Li3HoBi2S6 (C2/m) | DFT (r2SCAN) (remark: 4f levels left out) | energy above hull (E_hull): 3 meV/atom | ρ: 5.22 g cm⁻³ | SOC-corrected formation energy: -1.222 eV per atom
C17H20Br2O (P21) | r2SCAN+rVV10 | energy above hull (E_hull): 120 meV/atom | atomization energy per atom: 4.72 eV per atom | ρ: 1.72 g cm⁻³
Fr2PbS3 (C2/m) | r2SCAN+rVV10 | energy above hull (E_hull): 43 meV/atom | ρ: 5.45 g cm⁻³ | SOC-corrected formation energy: -0.882 eV per atom
Gd6NpO12 (R-3) | r2SCAN+U | energy above hull (E_hull): 0.0 meV/atom | ρ: 8.21 g cm⁻³
Fe(NH3)2C2O4 (C2/c) | r2SCAN+U+rVV10 | energy above hull (E_hull): 54 meV/atom | ρ: 1.93 g cm⁻³
Tl2SmDyS4 (P2/m) | r2SCAN+rVV10 (remark: 4f levels left out) | energy above hull (E_hull): 2 meV/atom | ρ: 6.72 g cm⁻³ | SOC-corrected formation energy: -1.685 eV per atom
Sr5Bi3H (I4/mcm) | r2SCAN+rVV10 | energy above hull (E_hull): 0.0 meV/atom | atomization energy per atom: 3.26 eV per atom | ρ: 5.84 g cm⁻³ | SOC-corrected formation energy: -1.057 eV per atom
orthorhombic KCdF3 (Pnma) | DFT (r2SCAN) | energy above hull (E_hull): 0.0 meV/atom | atomization energy per atom: 3.62 eV per atom | ρ: 4.28 g cm⁻³
Na3Cu(CO3)(PO4) (P2_1/m) | DFT (r2SCAN) | energy above hull (E_hull): 0.0 meV/atom | atomization energy per atom: 4.87 eV per atom | ρ: 3.21 g cm⁻³
FrNi2Te3 (P-3m1) | r2SCAN+rVV10 | energy above hull (E_hull): 36 meV/atom | ρ: 6.44 g cm⁻³ | SOC-corrected formation energy: -0.441 eV per atom
Rb3NaPu2O9 (P-3m1) | r2SCAN+U | energy above hull (E_hull): 71 meV/atom | ρ: 6.29 g cm⁻³
PbOs(PO4)2 (C2/m) | DFT (r2SCAN) | energy above hull (E_hull): 17 meV/atom | atomization energy per atom: 5.26 eV per atom | ρ: 6.17 g cm⁻³ | SOC-corrected formation energy: -1.862 eV per atom
Na2Zn3Cl8 (R-3m) | DFT (r2SCAN) | energy above hull (E_hull): 44 meV/atom | atomization energy per atom: 2.87 eV per atom | ρ: 2.98 g cm⁻³
FeAlO2Cl2 (Pmm2) | r2SCAN+U+rVV10 | energy above hull (E_hull): 90 meV/atom | ρ: 3.31 g cm⁻³
CsPuCl4 (P21/c) | r2SCAN+U | energy above hull (E_hull): 34 meV/atom | ρ: 4.10 g cm⁻³
La3Bi13Ti12O48 (P1) | DFT (r2SCAN) | energy above hull (E_hull): 0.0 meV/atom | atomization energy per atom: 5.64 eV per atom | ρ: 7.61 g cm⁻³ | SOC-corrected formation energy: -2.474 eV per atom